Simulation summary

Calculations on IrLi3 (P6/mmm) with r2SCAN yield a ρ of 6.54 g/cm³, an atomization energy per atom of 3.07 eV atom⁻¹ and a total density of states (TDOS) at E_F of 0.349 per eV per atom.
Calculations on HfPt2ZnSb2 (I-42d) with r2SCAN yield a ρ of 11.68 g/cm³, an atomization energy per atom of 4.79 eV atom⁻¹ and a total density of states (TDOS) at E_F of 0.035 per eV per atom.
With PBEsol, we obtain for NdZnAsO (R-3m) a ρ of 6.82 g/cm³.
Calculations on Ca3BO3As (R-3c) with r2SCAN yield a ρ of 3.30 g/cm³, a decomposition energy (negative if stable) of 100 meV atom⁻¹ and an atomization energy per atom of 5.51 eV atom⁻¹.